r²SCAN run on Ni3Cu2Al [C2/m, no. 12] finished: N(E) within ~0.4 eV of EF = 0.445 states/eV per atom
r²SCAN run on W-Ta metallic glass (36 at.% Ta, balance W) (remark: a learned potential made the glass; some cells are partly ordered) finished: density = 17.6 g/cm3
r²SCAN run on La2CuSn6 [Amm2, no. 38] finished: elastic tensor component C11 = 96.4 GPa, elastic tensor component C12 = 42.3 GPa, elastic tensor component C13 = 35.5 GPa, elastic tensor component C22 = 115 GPa, elastic tensor component C23 = 33.5 GPa, elastic tensor component C33 = 129 GPa
r²SCAN run on Sr4Th3ZrN8 [R-3m, no. 166] finished: splitting of the top two valence bands = 0.00 eV
HSE06 run on Ag3BiS4 [I-42m, no. 121] (remark: doubtful) finished: calculated band gap Eg = 0.24 eV
r²SCAN run on AgInTiS3 [Cmcm, no. 63] finished: EFG tensor eigenvalue Vzz for Ag = -7.95 ×10²¹ V/m², EFG asymmetry parameter η at the Ag site = 0.89, EFG tensor eigenvalue Vzz for In = -14.3 ×10²¹ V/m², EFG asymmetry parameter η at the In site = 0.64, magnitude of CQ(In) = 266 MHz, position of the highest-frequency peak in the indium NQR spectrum = 42.9 MHz
r²SCAN run on La2Rh4ZnSi3 [P-4m2, no. 115] (remark: metallic, and in good metals electrons carry most of the heat) finished: K/G = 3.54, longitudinal sound velocity vL = 5.06 km s⁻¹, transverse sound velocity = 2.29 km s⁻¹, average elastic wave velocity vm = 2.58 km s⁻¹, θD = 295 K, κ_min = 0.79 W/m·K
r2SCAN+U and HSE06 run on ZnVF6 [P-1, no. 2] finished: vibrational frequency with the highest IR intensity = 573 1/cm, IR intensity of the most intense mode = 934 km/mol, sum of IR intensities = 3511 km/mol, highest polar LO phonon frequency = 737 1/cm